Simulation summary

compound, symmetry, functional, result
Na₃Cu₃As₂, "R3̄m, #166", r2SCAN+rVV10, "unit cell volume (hexagonal axes, 24 atoms) 455.3 Å³"
NbPt₂Ni, "C2/m, #12", r²SCAN, cell volume V 117.0 Å³; number of formula units Z 2
Cu(OH)Cl, "P2₁/c, #14", r²SCAN, unit cell volume (16 atoms) 205.4 Å³
La₂ScAlO₆, "R3̄, #148", PBE, "unit-cell volume (hexagonal axes, 30 atoms) 370.0 Å³"